{"formula": "La6AuIn2", "sg": "P-62m", "xc": "HSE06", "cell volume (Z = 1) [Å³]": 294.6}
{"formula": "Ba3InAs3", "sg": "Pnma", "xc": "r2SCAN+rVV10", "cell volume [Å³]": 931.8, "number of atoms in the cell": 28}
{"formula": "antifluorite magnesium plumbide", "xc": "EAM (force field)", "cell volume (12 atoms) [Å³]": 367.2}
{"formula": "AlSbSiS", "sg": "P3m1", "xc": "r2SCAN+rVV10", "cell volume (Z = 1) [Å³]": 102.3, "volume per atom [Å³]": 25.57}
{"formula": "Mg6SnBi2", "sg": "Immm", "xc": "r2SCAN+rVV10", "cell volume [Å³]": 498.6, "number of formula units Z": 2, "volume per atom [Å³]": 27.70}
{"formula": "Cs2BeCl4", "sg": "P2_1/m", "xc": "r2SCAN", "cell volume [Å³]": 457.0, "number of formula units Z": 2}
{"formula": "CaZn2Si2", "sg": "P4/nmm", "xc": "PBE", "cell volume [Å³]": 185.9, "number of formula units Z": 2}
{"formula": "tantalum nickel selenide", "sg": "Cmcm", "xc": "PBE+D3(BJ)", "cell volume [Å³]": 679.5, "number of formula units Z": 4}
{"formula": "La2Be31Si2", "sg": "P-6", "xc": "r2SCAN", "cell volume [Å³]": 360.1, "number of atoms in the cell": 35}
{"formula": "Nb6PbSn", "sg": "Pm-3", "xc": "PET-OMAD-S (machine-learned potential)", "cell volume [Å³]": 147.6, "number of atoms in the cell": 8}
{"formula": "LiIn5S4Se4", "sg": "P-42m", "xc": "HSE06", "cell volume (14 atoms) [Å³]": 380.0}
{"formula": "Pt2CuAl", "sg": "P4/mmm", "xc": "r2SCAN+rVV10", "cell volume (Z = 1) [Å³]": 54.48}
{"formula": "Hf3Pd2Si3", "sg": "Cmcm", "xc": "SevenNet-0 (machine-learned potential)", "cell volume (Z = 4) [Å³]": 536.4}
{"formula": "AgAuCl4", "sg": "C2/c", "xc": "HSE06+D3(BJ)", "cell volume (Z = 4) [Å³]": 577.2}
{"formula": "Hg3Mg3Se5S", "sg": "P31m", "xc": "PBEsol", "cell volume [Å³]": 323.5, "number of atoms in the cell": 12}
{"formula": "Pb2MgGeSe2S2", "sg": "C2", "xc": "HSE06", "cell volume (32 atoms) [Å³]": 773.2, "volume per atom [Å³]": 24.16}